DFT results

Q: What does PET-MAD-S 1.6 (machine-learned potential) give for K2SrSnTe4 (space group I-42m) (remark: without LO-TO splitting)?
A: The ω_max(Γ) is 177 cm⁻¹.

Q: What does PBEsol give for La3NbO7 (space group Pnma) ((100) in-plane biaxial strain of +1.2%) (remark: without LO-TO splitting)?
A: The ω_max(Γ) is 822 cm⁻¹.